When WTe3 [P21/c] is calculated with r²SCAN+rVV10, the tungsten 5d density of states at the Fermi energy per eV per tungsten atom is 0.50, the tellurium 5s density of states at the Fermi energy per eV per tellurium atom is 0.008 and the tellurium 5p density of states at the Fermi energy per eV per tellurium atom is 0.17.

When NiIr2Sn4 [R-3m, #166] is calculated with r²SCAN, the nickel 3d density of states at the Fermi energy per eV per nickel atom is 0.51, the iridium 5d density of states at the Fermi energy per eV per iridium atom is 0.45, the tin 5s density of states at the Fermi energy per eV per tin atom is 0.061 and the tin 5p density of states at the Fermi energy per eV per tin atom is 0.26.

We ran r²SCAN on Nd3Ir4Sn13 [Pm-3n] and found that its neodymium 5d density of states at the Fermi energy per eV per neodymium atom is 0.41, its iridium 5d density of states at the Fermi energy per eV per iridium atom is 0.22, its tin 5s density of states at the Fermi energy per eV per tin atom is 0.047 and its tin 5p density of states at the Fermi energy per eV per tin atom is 0.28.

When ScTaP [Pnma, #62] is calculated with r²SCAN, the scandium 3d density of states at the Fermi energy per eV per scandium atom is 0.51, the tantalum 5d density of states at the Fermi energy per eV per tantalum atom is 0.49 and the phosphorus 3p density of states at the Fermi energy per eV per phosphorus atom is 0.048.

When Pd2Pt5B2 [P-1, #2] is calculated with r²SCAN, the palladium 4d density of states at the Fermi energy per eV per palladium atom is 0.50, the platinum 5d density of states at the Fermi energy per eV per platinum atom is 0.60 and the boron 2p density of states at the Fermi energy per eV per boron atom is 0.13.

When TiRhPd2 [P4/mmm, #123] is calculated with r²SCAN, the titanium 3d density of states at the Fermi energy per eV per titanium atom is 0.41, the rhodium 4d density of states at the Fermi energy per eV per rhodium atom is 1.21 and the palladium 4d density of states at the Fermi energy per eV per palladium atom is 0.72.

When Sr4LaTe5 [I4/mmm] is calculated with r²SCAN+rVV10, the strontium 4d density of states at the Fermi energy per eV per strontium atom is 0.15, the lanthanum 5d density of states at the Fermi energy per eV per lanthanum atom is 1.08, the lanthanum 4f density of states at the Fermi energy per eV per lanthanum atom is 0.19, the tellurium 5s density of states at the Fermi energy per eV per tellurium atom is 0.001 and the tellurium 5p density of states at the Fermi energy per eV per tellurium atom is 0.027.

When Ce3PdPt2InSn2 [Amm2] is calculated with r²SCAN, the tin 5s density of states at the Fermi energy per eV per tin atom is 0.017 and the tin 5p density of states at the Fermi energy per eV per tin atom is 0.19.

We ran r²SCAN+rVV10 on SnBi3 [Pmm2, #25] and found that its tin 5s density of states at the Fermi energy per eV per tin atom is 0.13, its tin 5p density of states at the Fermi energy per eV per tin atom is 0.44, its bismuth 6s density of states at the Fermi energy per eV per bismuth atom is 0.032 and its bismuth 6p density of states at the Fermi energy per eV per bismuth atom is 0.32.

When Sc4C2As [Cmcm, #63] is calculated with r²SCAN, the scandium 3d density of states at the Fermi energy per eV per scandium atom is 0.25, the carbon 2p density of states at the Fermi energy per eV per carbon atom is 0.030, the arsenic 4s density of states at the Fermi energy per eV per arsenic atom is 0.001 and the arsenic 4p density of states at the Fermi energy per eV per arsenic atom is 0.044.

When Pt2HfGe [Cmcm] is calculated with r²SCAN, the platinum 5d density of states at the Fermi energy per eV per platinum atom is 0.30, the hafnium 5d density of states at the Fermi energy per eV per hafnium atom is 0.57, the germanium 4s density of states at the Fermi energy per eV per germanium atom is 0.020 and the germanium 4p density of states at the Fermi energy per eV per germanium atom is 0.33.

When Mg12In3Sn [P4/mmm] is calculated with r²SCAN, the indium 5s density of states at the Fermi energy per eV per indium atom is 0.059, the indium 5p density of states at the Fermi energy per eV per indium atom is 0.69, the tin 5s density of states at the Fermi energy per eV per tin atom is 0.039 and the tin 5p density of states at the Fermi energy per eV per tin atom is 0.44.